Computed values

tungsten tetrabromide oxide (WOBr4) (I4), substitutional Se impurity at the Br site (Se_Br) | r2SCAN+rVV10 with HSE06 band edges (remark: further charges may be stable) | ZPL for capture of a valence-band hole (initial charge state -1): 1.19 eV | Franck–Condon relaxation energy on hole trapping by the -1 charge state: 0.36 eV | mean phonon energy Eph for capture of a hole by the -1 charge state: 23 meV | lower bound on the Huang–Rhys factor S for hole capture in charge state -1: 15.8 | classical barrier ΔEb for non-radiative hole capture in the -1 charge state: 0.47 eV | peak photon energy emitted if hole capture by the -1 charge state is radiative: 0.82 eV
ordered Mg0.125Zn0.875O (Cm), O vacancy (V_O), Wyck. 2a, frac. coords. 0.28 0 0.67 | r2SCAN with HSE06 band edges (remark: further charges may be stable) | ZPL position for electron capture by a center of charge +1: 1.42 eV | structural relaxation energy after a defect of charge +1 captures an electron: 1.05 eV | average phonon energy ⟨ħω⟩ for electron trapping at a defect of charge +1: 27 meV | Huang–Rhys factor S (lower bound, electron capture, q = +1): 39.1 | configuration-coordinate crossing-point barrier for electron capture by the +1 charge state: 0.03 eV
ordered Ga0.25Al0.75N (Pmn21), substitutional Fe impurity at the Ga site (Fe_Ga) | r2SCAN with HSE06 band edges | ZPL for capture of a valence-band hole (initial charge state -1): 3.57 eV | Franck–Condon relaxation energy on hole trapping by the -1 charge state: 0.61 eV | mean phonon energy Eph for capture of a hole by the -1 charge state: 85 meV | lower bound on the Huang–Rhys factor S for hole capture in charge state -1: 7.2 | classical barrier ΔEb for non-radiative hole capture in the -1 charge state: 3.57 eV | peak photon energy emitted if hole capture by the -1 charge state is radiative: 2.96 eV
TiSnO3 (P21/m), interstitial Sn | r2SCAN+rVV10 with HSE06 band edges (remark: further charges may be stable) | ZPL position for electron capture by a center of charge +4: 1.76 eV | structural relaxation energy after a defect of charge +4 captures an electron: 0.52 eV | average phonon energy ⟨ħω⟩ for electron trapping at a defect of charge +4: 48 meV | Huang–Rhys factor S (lower bound, electron capture, q = +4): 10.8 | configuration-coordinate crossing-point barrier for electron capture by the +4 charge state: 0.74 eV | emission peak energy for radiative electron capture in charge state +4: 1.24 eV
Ag2Al2Te3Se (C2), Te vacancy (V_Te), Wyck. 2a, frac. coords. 0 0.71 0 | r2SCAN+rVV10 with HSE06 band edges | ZPL for capture of a valence-band hole (initial charge state -1): 1.32 eV | Franck–Condon relaxation energy on hole trapping by the -1 charge state: 0.17 eV | mean phonon energy Eph for capture of a hole by the -1 charge state: 23 meV | lower bound on the Huang–Rhys factor S for hole capture in charge state -1: 7.7 | classical barrier ΔEb for non-radiative hole capture in the -1 charge state: 1.87 eV | peak photon energy emitted if hole capture by the -1 charge state is radiative: 1.14 eV
BiMg2O2(PO4) (Pnma), Li on Mg's site, site 4c at 0.41 0.25 0.8 | r2SCAN with HSE06 band edges (remark: further charges may be stable) | ZPL position for electron capture by a center of charge 0: 3.73 eV | structural relaxation energy after a defect of charge 0 captures an electron: 1.06 eV | average phonon energy ⟨ħω⟩ for electron trapping at a defect of charge 0: 54 meV | Huang–Rhys factor S (lower bound, electron capture, q = 0): 19.5 | configuration-coordinate crossing-point barrier for electron capture by the 0 charge state: 1.68 eV | emission peak energy for radiative electron capture in charge state 0: 2.67 eV
NbSbO4 (Pna21), Nb on Sb's site | r2SCAN with HSE06 band edges (remark: further charges may be stable) | ZPL for capture of a valence-band hole (initial charge state +1): 2.62 eV | Franck–Condon relaxation energy on hole trapping by the +1 charge state: 0.69 eV | mean phonon energy Eph for capture of a hole by the +1 charge state: 70 meV | lower bound on the Huang–Rhys factor S for hole capture in charge state +1: 9.9 | classical barrier ΔEb for non-radiative hole capture in the +1 charge state: 1.33 eV | peak photon energy emitted if hole capture by the +1 charge state is radiative: 1.92 eV
WO(P2O7) (C2/m), N on O's site, site 4i at 0.37 0 0.19 | r2SCAN+rVV10 with HSE06 band edges | ZPL position for electron capture by a center of charge 0: 1.89 eV | structural relaxation energy after a defect of charge 0 captures an electron: 1.12 eV | average phonon energy ⟨ħω⟩ for electron trapping at a defect of charge 0: 87 meV | Huang–Rhys factor S (lower bound, electron capture, q = 0): 12.8 | configuration-coordinate crossing-point barrier for electron capture by the 0 charge state: 0.14 eV | emission peak energy for radiative electron capture in charge state 0: 0.78 eV
Ba2WO3F4 (Cc), F-on-O antisite (F_O), Wyck. 4a, frac. coords. 0.06 0.41 0.18 | r2SCAN with HSE06 band edges | ZPL for capture of a valence-band hole (initial charge state 0): 3.89 eV | Franck–Condon relaxation energy on hole trapping by the 0 charge state: 1.12 eV | mean phonon energy Eph for capture of a hole by the 0 charge state: 85 meV | lower bound on the Huang–Rhys factor S for hole capture in charge state 0: 13.2 | classical barrier ΔEb for non-radiative hole capture in the 0 charge state: 1.71 eV | peak photon energy emitted if hole capture by the 0 charge state is radiative: 2.77 eV
RbGaCr2O8 (C2/m), P on Cr's site | r2SCAN with HSE06 band edges | ZPL position for electron capture by a center of charge 0: 2.22 eV | structural relaxation energy after a defect of charge 0 captures an electron: 0.88 eV | average phonon energy ⟨ħω⟩ for electron trapping at a defect of charge 0: 73 meV | Huang–Rhys factor S (lower bound, electron capture, q = 0): 12.0 | configuration-coordinate crossing-point barrier for electron capture by the 0 charge state: 0.50 eV | emission peak energy for radiative electron capture in charge state 0: 1.33 eV
lonsdaleite elemental silicon, Si self-interstitial (Si_i) | r2SCAN with HSE06 band edges (remark: further charges may be stable) | ZPL position for electron capture by a center of charge +2: 0.63 eV | structural relaxation energy after a defect of charge +2 captures an electron: 0.04 eV | emission peak energy for radiative electron capture in charge state +2: 0.59 eV | FWHM at 300 K of the luminescence from electron capture by a centre of charge +2: 0.11 eV
Cd4Al6MoO16 (I-43m), substitutional In impurity at the Cd site (In_Cd) | r2SCAN with HSE06 band edges | ZPL for capture of a valence-band hole (initial charge state 0): 3.92 eV | Franck–Condon relaxation energy on hole trapping by the 0 charge state: 1.22 eV | mean phonon energy Eph for capture of a hole by the 0 charge state: 59 meV | classical barrier ΔEb for non-radiative hole capture in the 0 charge state: 1.50 eV | peak photon energy emitted if hole capture by the 0 charge state is radiative: 2.70 eV | 300 K emission peak width (FWHM) for capture of a VBM hole by the 0 charge state: 0.70 eV